Within r2SCAN meta-GGA, RbAu3Se2 [P-3m1] is found to have a magnetic moment of 0.00 μB per formula unit.
Within DFT (PBEsol), InNi7O12 [Im-3] is found to have a total spin moment of 0.17 μB/formula unit.
GeFe2O4 [Fd-3m] was studied in r2SCAN meta-GGA (remark: other calculations of this phase find no net moment), where its total magnetic moment per formula unit equals 8.00 Bohr magnetons.
tetragonal barium tungsten sulfide (BaWS₄) [I4₁/a] was studied in r2SCAN+rVV10, where its magnetic moment equals 0.00 μB per formula unit.
Within r2SCAN meta-GGA, monoclinic Zr₉Be₈Si₄Te₃ [Cm] is found to have a total spin moment of 0.00 μB/formula unit.
orthorhombic manganese gallium silicide (Mn₂GaSi) [Immm] was studied in HSE06 hybrid DFT (remark: another spin order may be lower), where its net moment equals 7.99 μB/formula unit.
rhombohedral BiMg₂SbO₆ [R3] was studied in r2SCAN meta-GGA, where its total spin moment equals 0.00 μB/formula unit.
Within r2SCAN meta-GGA, orthorhombic palladium indium arsenide (Pd₄InAs₃) [Imm2] is found to have a net moment per formula unit of 0.00 μB.
Within r2SCAN+rVV10, Td-tantalum iridium telluride is found to have a magnetic moment of 0.00 μB per formula unit.
Within r2SCAN+rVV10, rhombohedral tin arsenide (SnAs₃) [R3̄m] is found to have a net magnetic moment of 0.00 μB per formula unit.
orthorhombic ScAsTe [Pnma] was studied in HSE06 hybrid DFT, where its total spin moment per formula unit equals 0.00 μB.
Within DFT (PBEsol), cubic MnRh₂Al intermetallic [Fm3̄m] (remark: other calculations of this phase find no net moment) is found to have a magnetic moment of 4.05 μB/formula unit.
Within HSE06 hybrid DFT, rhombohedral rubidium lanthanum selenide (RbLaSe₂) [R3̄m] is found to have a net moment of 0.00 μB/formula unit.
Within r2SCAN+SOC, trigonal PtTiTe₃S [P3m1] is found to have a magnetic moment per formula unit of 0.20 μB.
tetragonal YZr₄C₄O [I4/m] was studied in r2SCAN meta-GGA, where its total magnetic moment per formula unit equals 0.00 Bohr magnetons.
orthorhombic FeRhNi₄ intermetallic [Amm2] was studied in r2SCAN meta-GGA, where its total magnetic moment equals 6.73 μB/formula unit.